Computed values

Calculations on Sr(La)-N(O) in hexagonal La₂O₃ [P3̄m1, trigonal] with DFT (r2SCAN) (remark: the host may rearrange around N_O–Sr_La(+4); N_O–Sr_La(+4) may not be converged) yield a charge-state transition level (+3/+4) referenced to the VBM of 0.72 eV.
Calculations on Sn(Bi) in Bi₅O₁₀N [P2₁/c, monoclinic] (4e Wyckoff site, (x, y, z) = (0.3, 0.56, 0.41)) with hybrid DFT (HSE06) yield a charge-state transition level (−1/+1) referenced to the VBM of 2.02 eV and a charge-state transition level (−1/+1) under the CBM of 1.89 eV.
With DD-RSH-CAM, we obtain for Se(P) in ordered InAs₀.₂₅P₀.₇₅ [Amm2, orthorhombic] (4d position, fractional coordinates 0, 0.25, 0.62) a charge-state transition level (0/+1) referenced to the VBM of 1.14 eV and a charge-state transition level (0/+1) under the CBM of 0.00 eV.
Calculations on Ni(Cd) in zinc-blende CdTe with hybrid DFT (HSE06) yield a charge-state transition level (−1/0) referenced to the VBM of 1.11 eV and a charge-state transition level (−1/0) under the CBM of 0.46 eV. Experimentally, CdTe (F-43m) has a defect level below the conduction band of 0.92 eV (for Ni, deep acceptor, Cd site).